Calculated properties

1. Ag2MgGeTe4 (110) surface in I-42m, No. 121, MgGeTe2-terminated, with Te beneath, from the bulk band edges: HSE06 surface IP 5.28 eV
2. I4/mmm Pr2O2Te(101) on Fd-3m Ge(111): r²SCAN+rVV10 with HSE06 band edges (remark: 4f levels left out) VBO (Pr2O2Te − Ge) 0.0137 eV, CBO (Pr2O2Te − Ge) 1.59 eV
3. melt-quenched amorphous La2O3–Al2O3–HfO2–SiO2 (27.5 mol% La2O3, 17.4 mol% Al2O3, 30.4 mol% HfO2, 24.6 mol% SiO2): r²SCAN+rVV10 (remark: a learned potential made the glass) mass density ρ_m 5.741 g/cc, Young's modulus 91.503 GPa, mean number of nearest neighbours around a cation 5.724, avg. bond length 2.190 Å, E_form -3.520 eV per atom
4. Hf6ZrTi2 in P6/mmm, No. 191: r2SCAN zz component of the Zr electric-field-gradient tensor in its principal axis system -3.23 ×10²¹ V/m², Zr quadrupolar asymmetry parameter η_Q 0.00, magnitude of e²qQ/h at the Zr site 13.8 MHz, max. NQR freq. (Zr) 4.13 MHz, zz component of the Ti electric-field-gradient tensor in its principal axis system 0.19 ×10²¹ V/m², Ti quadrupolar asymmetry parameter η_Q 0.00
5. Sr10MgRu4O20 in I4/m, No. 87: r2SCAN volume per atom 13.7 Å³/atom
6. Rb2Sn2O3 in R-3m, No. 166, electrons as charge carriers: r²SCAN with spin–orbit coupling largest ratio of power factor to scattering time at 300 K with a thermopower of at least 100 μV/K in magnitude 2.6 ×10¹⁰ W/(m K² s), largest ratio of power factor to scattering time at 600 K with a thermopower of at least 100 μV/K in magnitude 14 ×10¹⁰ W/(m K² s), largest ratio of power factor to scattering time at 900 K with a thermopower of at least 100 μV/K in magnitude 30 ×10¹⁰ W/(m K² s)
7. CsLaMgI6 in P312: r²SCAN+rVV10 magnitude of e²qQ/h at the La site 7.19 MHz, max. NQR freq. (La) 1.54 MHz, zz component of the Mg electric-field-gradient tensor in its principal axis system -0.181 ×10²¹ V/m², Mg quadrupolar asymmetry parameter η_Q 0.00, magnitude of e²qQ/h at the Mg site 0.871 MHz, max. NQR freq. (Mg) 0.261 MHz
8. NdPdGa in Pnma, No. 62: r2SCAN absorption cross section per particle volume (C_abs/V) for a small sphere immersed in water, 400 to 700 nm 22 μm²/μm³, absorption cross section per particle volume (C_abs/V) for a small sphere immersed in water, 700 to 1350 nm 5.1 μm²/μm³